Computed values

crystal, symmetry, method, conventional cell volume [Å³], number of formula units Z
tetragonal WTiGe, "I4mm, No. 107", MS0, 91.56, 2